crystal, space group, lab value, functional, K0 [GPa]
zinc-blende ZnS, F-43m, bulk modulus = 77 GPa (zincblende), r2SCAN0, 81